Simulation summary

Crystal  Symmetry  Theory  Result
Sn2PaRb3S6  C2/m  r2SCAN+rVV10  cell volume 679.9 Å³; number of atoms in the cell 24; volume per atom 28.33 Å³
VLiCs2Cl6  Fm-3m  r2SCAN+rVV10  cell volume 1012 Å³; number of formula units Z 4
HfMgLiH5  R3m  DFT (r2SCAN)  cell volume (hexagonal axes) 222.2 Å³; number of formula units Z 3; volume per atom 9.260 Å³
Ti3NbIr2  Cmmm  DFT (r2SCAN)  cell volume (Z = 2) 184.3 Å³
PuLi3N3  I4/mmm  DFT (r2SCAN)  cell volume 321.4 Å³; number of formula units Z 4
Pt6MnCr  P4/mmm  DFT (PBEsol)  cell volume (Z = 1) 115.8 Å³
AgNi2Ge  Fm-3m  DFT (PBEsol)  cell volume (16 atoms) 203.6 Å³
ZrFe2SrO6  R32  rigid-ion Morse (force field)  cell volume (hexagonal axes, Z = 3) 341.2 Å³